We ran DFT-PBEsol on MgZn2O3 [P31m] and found that its lowest optical phonon at the zone centre (negative if imaginary) is 107.1 cm⁻¹, its mean lattice thermal conductivity at 300 K is 26.14 W/(m K), its lattice thermal conductivity across the c axis at 300 K is 25.17 W/(m K), its lattice thermal conductivity along the c axis at 300 K is 28.09 W/(m K) and its mean lattice thermal conductivity at 300 K with a single isotope of each element is 27.96 W/(m K). We ran DFT-r2SCAN on RbBa2AgBr6 [R3] and found that its lowest optical phonon at the zone centre (negative if imaginary) is 33.97 cm⁻¹, its mean electronic relative permittivity is 2.896, its long-wavelength refractive index (mean over directions) is 1.702 and its birefringence (extraordinary less ordinary index) is -0.013. When Co2Ni9Zn [P4/mmm] is calculated with DFT-r2SCAN, the electrons per atom (filled shells, Co 3d) is 7.7, the band centre from the Fermi level (filled shells, Co 3d) is -3.02 eV, the electrons per atom (filled shells, Ni 3d) is 8.8, the band centre from the Fermi level (filled shells, Ni 3d) is -2.32 eV, the electrons per atom (filled shells, Zn 3d) is 10 and the band centre from the Fermi level (filled shells, Zn 3d) is -7.42 eV. We ran DFT-r2SCAN on lanarkite (Pb2O(SO4)) and found that its highest mode slope is 3.6 cm-1/GPa, its highest mode Gruneisen parameter is 0.14 and its bulk modulus is 44 GPa.